Computed values

hexagonal VMo2N3 (P-6m2) / DFT (PBEsol) / unit cell volume (6 atoms): 56.49 Å³
Cu3PtTe2I3 (P3m1) / r2SCAN+rVV10 / unit cell volume (Z = 1): 240.0 Å³